InNb3O9 (P2_1, No. 4)
functional: r²SCAN
cell volume: 315.6 Å³
number of atoms in the cell: 26

RhAgCu4 (F-43m, No. 216)
functional: GGA-PBEsol
cell volume: 302.5 Å³
number of atoms in the cell: 24